Computed values

AcTaO₄ (I4₁/a)
functional: r²SCAN+rVV10
ΔEf: -3.55 eV/atom

LiIrAl₂ (Fm3̄m)
functional: BLYP
ΔEf: -0.84 eV/atom